C3 Pb2 Si3 in Pm was studied in PBEsol, where its electronic density of states near the Fermi level (within about 0.2 eV) equals 0.275 states/eV per atom.
Within r2SCAN, W3Mo2 in Fmmm (+1.5% uniaxial strain along [001]) is found to have an electronic density of states near the Fermi level (within about 0.2 eV) of 0.481 states/eV per atom and a uniaxial stress (tension positive) of 5.244 GPa.